| formula | system | functional | remark | result | measured |
|---|---|---|---|---|---|
| Ga_Si at the NiSi(212)/Si(001) interface | 1.69×10¹⁴/cm² | r2SCAN | an idealized interface; this method failed its lab check | electron barrier 0.57 eV; hole barrier 0.21 eV | - |
| P4/nmm PaAs2(001) on P21/c Ag2SiS3(001) | - | r²SCAN+rVV10 with HSE06 band edges | this method failed a lab check: a barrier's change between two metals on one substrate | electron barrier 0.835 eV; hole barrier 1.67 eV | - |
| Tb in contact with GaAs(001) | - | r²SCAN with HSE06 band edges | this method failed a lab check: a barrier's change between two contacts on one III–V crystal; this method failed a lab check: a barrier's change between two nitrides or other such compounds on Si or Ge; 4f levels left out | electron barrier 0.0899 eV; hole barrier 1.14 eV | Tb on GaAs: Schottky barrier for electrons = 0.75 eV (film, 1e+16 carriers per cm³, MOCVD-grown GaAs, metal deposited in UHV, I-V) |
| Cd(0001)/CaF2(111) stack | - | r²SCAN+rVV10 with HSE06 band edges | - | electron barrier 3.44 eV | - |
| Cmcm NiB(010) on Fm-3m MgO(100) | - | r²SCAN+rVV10 with HSE06 band edges | this method failed a lab check: a barrier's change between two metals on one substrate | electron barrier 3.19 eV; hole barrier 3.51 eV | - |
| AlB2-type YSi2(10-10) contact to chalcopyrite CuInTe2(001) | - | r²SCAN+rVV10 with HSE06 band edges | this method failed a lab check: a barrier's change between two metals on one substrate | electron barrier 0.521 eV; hole barrier 0.310 eV | - |
| monoclinic Nb2Se3(10-1) contact to orthorhombic Rh2O3(001) | - | r²SCAN+rVV10 with HSE06 band edges | this method failed a lab check: a barrier's change between two metals on one substrate | electron barrier 0.91 eV; hole barrier 1.65 eV | - |
| Nb(110)/Y2O3(110) stack | - | r²SCAN+rVV10 with HSE06 band edges | - | electron barrier 1.71 eV | - |